| Compound | Symmetry | Functional | Result | observed |
|---|---|---|---|---|
| YScPt2Ga4 | Amm2, orthorhombic | r2SCAN | energy above the ground-state hull 7 meV per atom; cohesive energy of the solid 4.84 eV/atom; density of states at the Fermi level 0.35 per eV per atom; bare electronic specific heat coefficient γ 6.64 mJ/(mol K²); volumetric mass density 9.47 g/cm³; heat of formation with spin-orbit effects included -0.971 eV/atom | - |
| Li2RuO4 | P4122, tetragonal | r2SCAN | energy above the ground-state hull 44 meV per atom; cohesive energy of the solid 4.49 eV/atom; density of states at the Fermi level 0.18 per eV per atom; bare electronic specific heat coefficient γ 2.94 mJ/(mol K²); volumetric mass density 4.10 g/cm³ | - |
| Sc4Co3Pt | R-3m, rhombohedral | r2SCAN | energy above the ground-state hull 0.0 meV per atom; cohesive energy of the solid 5.09 eV/atom; density of states at the Fermi level 0.35 per eV per atom; bare electronic specific heat coefficient γ 6.56 mJ/(mol K²); volumetric mass density 7.09 g/cm³; heat of formation with spin-orbit effects included -0.588 eV/atom | - |
| NiVSe4 | P2/m, monoclinic | r²SCAN+rVV10 | energy above the ground-state hull 70 meV per atom; cohesive energy of the solid 3.97 eV/atom; density of states at the Fermi level 0.38 per eV per atom; bare electronic specific heat coefficient γ 5.34 mJ/(mol K²); volumetric mass density 5.80 g/cm³ | - |
| WMo2Te4S2 | P3m1, trigonal | r²SCAN+rVV10 | energy above the ground-state hull 92 meV per atom; cohesive energy of the solid 4.48 eV/atom; density of states at the Fermi level 0.06 per eV per atom; bare electronic specific heat coefficient γ 1.26 mJ/(mol K²); volumetric mass density 7.45 g/cm³; heat of formation with spin-orbit effects included -0.403 eV/atom | - |
| ZrNi4Ir | F-43m, cubic | r2SCAN | energy above the ground-state hull 0.0 meV per atom; cohesive energy of the solid 5.63 eV/atom; density of states at the Fermi level 0.69 per eV per atom; bare electronic specific heat coefficient γ 9.72 mJ/(mol K²); volumetric mass density 11.41 g/cm³; heat of formation with spin-orbit effects included -0.393 eV/atom | - |
| Sc4Mn4Si7 | I4/mmm, tetragonal | r2SCAN | energy above the ground-state hull 16 meV per atom; cohesive energy of the solid 4.73 eV/atom; density of states at the Fermi level 0.36 per eV per atom; bare electronic specific heat coefficient γ 12.8 mJ/(mol K²); volumetric mass density 4.41 g/cm³ | density 4.44 g/cm³ (Zr4Co4Ge7 type, X-ray density, X-ray diffraction) |
| SrMgZnAl2 | Imm2, orthorhombic | r2SCAN | energy above the ground-state hull 15 meV per atom; cohesive energy of the solid 2.68 eV/atom; density of states at the Fermi level 0.35 per eV per atom; bare electronic specific heat coefficient γ 4.15 mJ/(mol K²); volumetric mass density 3.38 g/cm³ | - |
| BaPd2PtAs2 | I4/mmm, tetragonal | r2SCAN | energy above the ground-state hull 84 meV per atom; cohesive energy of the solid 4.32 eV/atom; density of states at the Fermi level 0.41 per eV per atom; bare electronic specific heat coefficient γ 5.82 mJ/(mol K²); volumetric mass density 8.26 g/cm³; heat of formation with spin-orbit effects included -0.694 eV/atom | - |
| La3Pd3Au2 | P-62m, hexagonal | r2SCAN | energy above the ground-state hull 0.0 meV per atom; cohesive energy of the solid 4.78 eV/atom; density of states at the Fermi level 0.36 per eV per atom; bare electronic specific heat coefficient γ 6.80 mJ/(mol K²); volumetric mass density 9.94 g/cm³; heat of formation with spin-orbit effects included -0.924 eV/atom | - |
| LaPdPb | P-62m, hexagonal | r2SCAN | energy above the ground-state hull 0.0 meV per atom; cohesive energy of the solid 4.48 eV/atom; density of states at the Fermi level 0.31 per eV per atom; bare electronic specific heat coefficient γ 2.19 mJ/(mol K²); volumetric mass density 10.01 g/cm³; heat of formation with spin-orbit effects included -0.864 eV/atom | - |
| Y5Pd4Ga | P4/mmm | r2SCAN | energy above the ground-state hull 46 meV per atom; cohesive energy of the solid 4.83 eV/atom; density of states at the Fermi level 0.54 per eV per atom; bare electronic specific heat coefficient γ 12.8 mJ/(mol K²); volumetric mass density 7.19 g/cm³ | - |
| RhPdCuIn | F-43m | r2SCAN | energy above the ground-state hull 7 meV per atom; cohesive energy of the solid 4.31 eV/atom; density of states at the Fermi level 0.19 per eV per atom; bare electronic specific heat coefficient γ 1.80 mJ/(mol K²); volumetric mass density 10.81 g/cm³ | - |
| Sc2Pd5Cu | Pbam, orthorhombic | r2SCAN | energy above the ground-state hull 0.0 meV per atom; cohesive energy of the solid 4.89 eV/atom; density of states at the Fermi level 0.21 per eV per atom; bare electronic specific heat coefficient γ 4.00 mJ/(mol K²); volumetric mass density 9.31 g/cm³ | - |
| MoZnSn4 | I4/mcm, tetragonal | r2SCAN | energy above the ground-state hull 101 meV per atom; cohesive energy of the solid 3.27 eV/atom; density of states at the Fermi level 0.61 per eV per atom; bare electronic specific heat coefficient γ 8.70 mJ/(mol K²); volumetric mass density 7.95 g/cm³; heat of formation with spin-orbit effects included 0.086 eV/atom | - |
| CoSn2 | Cmce, orthorhombic | r2SCAN | energy above the ground-state hull 70 meV per atom; cohesive energy of the solid 3.68 eV/atom; density of states at the Fermi level 0.34 per eV per atom; bare electronic specific heat coefficient γ 2.40 mJ/(mol K²); volumetric mass density 8.71 g/cm³; heat of formation with spin-orbit effects included 0.073 eV/atom | - |
| GdCoGa5 | P4/mmm, tetragonal | r2SCAN | energy above the ground-state hull 0.0 meV per atom; cohesive energy of the solid 3.71 eV/atom; density of states at the Fermi level 0.27 per eV per atom; bare electronic specific heat coefficient γ 4.41 mJ/(mol K²); volumetric mass density 7.83 g/cm³ | - |
| BaRh5As2 | Immm, orthorhombic | r2SCAN | energy above the ground-state hull 62 meV per atom; cohesive energy of the solid 4.90 eV/atom; density of states at the Fermi level 0.45 per eV per atom; bare electronic specific heat coefficient γ 8.48 mJ/(mol K²); volumetric mass density 9.55 g/cm³ | - |
| Ti4NbRh5 | P4/mmm, tetragonal | r2SCAN | energy above the ground-state hull 37 meV per atom; cohesive energy of the solid 5.98 eV/atom; density of states at the Fermi level 0.66 per eV per atom; bare electronic specific heat coefficient γ 15.5 mJ/(mol K²); volumetric mass density 8.88 g/cm³ | - |
| Zr3ZnAl2 | P4/mmm | r2SCAN | energy above the ground-state hull 74 meV per atom; cohesive energy of the solid 4.70 eV/atom; density of states at the Fermi level 0.93 per eV per atom; bare electronic specific heat coefficient γ 13.14 mJ/(mol K²); volumetric mass density 5.75 g/cm³ | - |
| SrSb | P-62m | r²SCAN+rVV10 | energy above the ground-state hull 0.0 meV per atom; cohesive energy of the solid 3.53 eV/atom; density of states at the Fermi level 0.03 per eV per atom; bare electronic specific heat coefficient γ 0.14 mJ/(mol K²); volumetric mass density 4.69 g/cm³; heat of formation with spin-orbit effects included -1.163 eV/atom | - |
| La3Pt4Al2 | C2/m, monoclinic | r2SCAN | energy above the ground-state hull 70 meV per atom; cohesive energy of the solid 5.80 eV/atom; density of states at the Fermi level 0.61 per eV per atom; bare electronic specific heat coefficient γ 12.87 mJ/(mol K²); volumetric mass density 10.29 g/cm³; heat of formation with spin-orbit effects included -1.149 eV/atom | - |
| CaLaPd4 | F-43m, cubic | r2SCAN | energy above the ground-state hull 6 meV per atom; cohesive energy of the solid 4.52 eV/atom; density of states at the Fermi level 0.66 per eV per atom; bare electronic specific heat coefficient γ 9.30 mJ/(mol K²); volumetric mass density 8.61 g/cm³ | - |
| ZrNb2Ru | Immm, orthorhombic | r2SCAN | energy above the ground-state hull 56 meV per atom; cohesive energy of the solid 6.52 eV/atom; density of states at the Fermi level 0.52 per eV per atom; bare electronic specific heat coefficient γ 4.88 mJ/(mol K²); volumetric mass density 8.83 g/cm³ | - |